Computed values

Within HSE06, the phase II CsNO3(10-10) surface (O termination above O and O, from the bulk band edges) is found to have a surface ionization energy of 7.25 eV.

the ordered In0.5Ga0.5Sb(110) surface (space group Pmc21, No. 26) (slab thickness = 15.4 Å) was studied in SCAN+rVV10, where its surface ionization energy equals 4.58 eV.